crystal; space group; case; theory; result
tetragonal MgHf2Au2; No. 127; -; DFT (r2SCAN); ρλ along the worst axis 31.5 ×10⁻¹⁶ Ω m²
monoclinic Li4HfTiO6; No. 5; -; r2SCAN+U; formation energy -2.96 eV atom⁻¹
rhombohedral ScHf2Ir4Zn; No. 166; -; DFT (r2SCAN); "real part ε1 of the complex permittivity for 633 nm light 0.78; ε2 at 633 nm 13"
Cu6InO8; Fm-3m; neutral In vacancy, In-rich; DFT (r2SCAN); formation energy without structural relaxation 7.73 eV
orthorhombic NbFeP2; No. 62; -; DFT (r2SCAN); "Nb-site Vzz 2.61 ×10²¹ V/m²; η of the EFG at Nb 0.32; size of the Nb NMR quadrupolar coupling CQ 20.2 MHz; highest NQR transition frequency for Nb 3.34 MHz; Fe-site Vzz -5.46 ×10²¹ V/m²; η of the EFG at Fe 0.11"
tetragonal PtNi4; No. 87; (001) biaxial strain, ε = +0.8%; DFT (PBEsol); "DOS within ~0.2 eV of EF 1.519 states/eV per atom; degree of spin polarisation around EF -73.35 %; max. atomic spin moment ms 0.637 μB; spin-orbit-induced magnetic anisotropy energy (positive for an easy axis) -0.344 meV atom⁻¹; magneto-crystalline anisotropy energy (MAE) per volume (positive values favour an easy axis) -4.803 MJ/m³; orbital magnetic moment μL of the most magnetic species 0.026 μB"
Li2Hf(CN2)3; R-3c; -; r2SCANh; formation energy -0.72 eV atom⁻¹
SrIn2P2(0001) [P6_3/mmc]/Bi2In4S9(101) [P2_1/m] interface; -; -; r2SCAN+rVV10; "work per unit area to separate the interface into two free surfaces 0.76 J m-2; minimum interfacial distance 2.46 angstrom"